Simulation summary

| compound | space group | method | Reuss bulk modulus at 300 K by a learned potential [GPa] |
|---|---|---|---|
| TiSc2B4N | R-3m, No. 166 | a learned potential, Reuss's bound at 300 K, on a structure that the potential relaxed and DFT didn't | 211.5 |
| Bi2TlCa3 | Immm, No. 71 | a learned potential, Reuss's bound at 300 K, on a structure that the potential relaxed and DFT didn't | 36.5 |